DFT results

Calculations on As on S's site in Au3SbS3 (R3c) with DFT-HSE06 yield a transition level ε(+/0) measured from the VBM of 0.36 eV, a donor ionization energy (+/0) of 1.64 eV, an acceptor ionization energy (0/−) of 0.94 eV and a transition level ε(0/−) measured down from the CBM of 1.07 eV.
Calculations on ScPt2Zn2Ga2 (R-3m) with DFT-r2SCAN yield a plasma energy ħω_p of 5.54 eV, a root-mean-square Fermi velocity of 6.32 ×10⁵ m/s, a λ × ρ0 of 11.3 ×10⁻¹⁶ Ω m², a lowest plasma frequency ωp of 3.45 eV, an ωp,max of 6.33 eV and a ρ0λ along the best axis of 8.87 ×10⁻¹⁶ Ω m².